Formula & Theory & Interface energy [J/m²] \\
\hline
AlGaAs2(001)/tungsten interface & r²SCAN & 2.09 \\
aluminum nitride (000-1)/nickel disilicide interface & r²SCAN & 1.78 \\
NbCrN on Ge(110) & r²SCAN & 0.38 \\
silicon(111)/ZrOs interface & r²SCAN & 0.66 \\
InAlAs2(110)/cobalt aluminide interface & r²SCAN & 1.50 \\
Bi on InGaP2(001) & r²SCAN & 0.56 \\